Calculated properties

| compound | symmetry | functional | remark | result |
|---|---|---|---|---|
| amorphous In0.13Sb0.17Te0.31Se0.39 | - | r2SCAN | a learned potential made the glass | static k value 25.8 |
| Zr4BN2 | Cmcm, #63 | r2SCAN | - | reflectivity at 450 nm 45 %; reflectivity at 550 nm 46 %; reflectivity at 633 nm 51 %; reflectivity at 650 nm 52 % |